Simulation summary

crystal & symmetry & theory & result \\
\hline
Rb₃GePSe₇ & P1̄ & r2SCAN+rVV10 & mean Bader basin volume (Rb) 28.9 Å³; mean Bader basin volume (Ge) 15.9 Å³; mean Bader basin volume (P) 15.1 Å³; mean Bader basin volume (Se) 37.2 Å³ \\
Sn₂CuPd₄La & R3̄m & DFT (r2SCAN) & mean Bader basin volume (La) 22.8 Å³; mean Bader basin volume (Pd) 20.1 Å³; mean Bader basin volume (Cu) 11.7 Å³; mean Bader basin volume (Sn) 19.0 Å³ \\
HgNa₂RbF₈ & P1̄ & DFT (r2SCAN) & mean Bader basin volume (Rb) 25.5 Å³; mean Bader basin volume (Na) 8.8 Å³; mean Bader basin volume (Hg) 14.0 Å³; mean Bader basin volume (F) 16.7 Å³ \\
Al₈Ag₄La & I4/mmm & DFT (r2SCAN) & mean Bader basin volume (La) 22.6 Å³; mean Bader basin volume (Ag) 22.4 Å³; mean Bader basin volume (Al) 15.0 Å³ \\
PbRbAsCl₆ & P312 & r2SCAN+rVV10 & mean Bader basin volume (Rb) 28.9 Å³; mean Bader basin volume (Pb) 24.7 Å³; mean Bader basin volume (As) 14.1 Å³; mean Bader basin volume (Cl) 34.6 Å³ \\
AuPtPdV & P4mm & DFT (r2SCAN) & mean Bader basin volume (V) 9.7 Å³; mean Bader basin volume (Pd) 16.6 Å³; mean Bader basin volume (Pt) 17.8 Å³; mean Bader basin volume (Au) 17.4 Å³ \\
Zn₄PdY & Cmcm & DFT (r2SCAN) & mean Bader basin volume (Y) 15.9 Å³; mean Bader basin volume (Pd) 20.5 Å³; mean Bader basin volume (Zn) 16.9 Å³ \\
C22H12Cl2N2O & P-1 & r2SCAN+rVV10 & mean Bader basin volume (C) 10.4 Å³; mean Bader basin volume (H) 6.2 Å³; mean Bader basin volume (O) 17.8 Å³; mean Bader basin volume (N) 16.7 Å³; mean Bader basin volume (Cl) 30.8 Å³ \\
Zr₄Hf₂Sc₅ & C2/m & DFT (r2SCAN) & mean Bader basin volume (Sc) 15.9 Å³; mean Bader basin volume (Hf) 33.2 Å³; mean Bader basin volume (Zr) 27.8 Å³ \\
AlLiB₁₄ & Imma & DFT (r2SCAN) & mean Bader basin volume (Li) 3.6 Å³; mean Bader basin volume (Al) 3.6 Å³; mean Bader basin volume (B) 8.2 Å³ \\
Cu₅Si & Amm2 & DFT (r2SCAN) & mean Bader basin volume (Cu) 11.3 Å³; mean Bader basin volume (Si) 12.9 Å³ \\
MnFe2Cl6 & Ibam & r2SCAN+U+rVV10 & mean Bader basin volume (Mn) 13.8 Å³; mean Bader basin volume (Fe) 11.2 Å³; mean Bader basin volume (Cl) 27.2 Å³ \\